1. RbNa2Hg2Br7 (space group Imm2): r2SCAN+rVV10 electric field gradient V_zz at Rb 0.40 ×10²¹ V/m², absolute value of the nuclear quadrupole coupling constant of rubidium 1.28 MHz, Rb NQR frequency ν_NQR (highest line) 0.642 MHz, electric field gradient V_zz at Na 0.64 ×10²¹ V/m², asymmetry parameter of the electric field gradient at Na 0.89
2. tetragonal YSi2(103)/V2MoO8(100): r2SCAN+rVV10 with HSE06 band edges (remark: this method failed a lab check: a barrier's change between two metals on one substrate) Φ_Bn -0.02 eV, Φ_Bp 1.97 eV